{"formula": "tetragonal AlIn2Se4", "sg": "No. 112", "xc": "HSE06 hybrid DFT", "theoretical band gap Eg [eV]": 0.00}
{"formula": "Heusler Co2ScSn", "case": "at p = 20 GPa", "xc": "HSE06 hybrid DFT", "theoretical band gap Eg [eV]": 0.00}
{"formula": "monoclinic Hg3S4Zn", "sg": "No. 8", "case": "(010) surface plane, 8.1 Å thick film", "xc": "DFT (PBEsol)", "theoretical band gap Eg [eV]": 1.00}
{"formula": "CdIn2HfO6", "sg": "R3", "xc": "HSE06 hybrid DFT", "theoretical band gap Eg [eV]": 3.42}
{"formula": "triclinic MnNa4O6Sb", "sg": "No. 1", "xc": "HSE06 hybrid DFT", "theoretical band gap Eg [eV]": 2.85}
{"formula": "orthorhombic Hf3OZn", "sg": "No. 63", "xc": "r2SCAN meta-GGA", "theoretical band gap Eg [eV]": 0.00}
{"formula": "orthorhombic B3Na3O9Pm2", "sg": "No. 38", "xc": "HSE06 hybrid DFT", "remark": "4f levels left out", "theoretical band gap Eg [eV]": 5.52}
{"formula": "monoclinic Cs3La2S6Sc", "sg": "No. 8", "xc": "HSE06 hybrid DFT", "theoretical band gap Eg [eV]": 3.28}